Calculated properties

CoRhFeSi (F-43m) by HSE12s -> conventional cell volume 198.8 Å³, number of atoms in the cell 16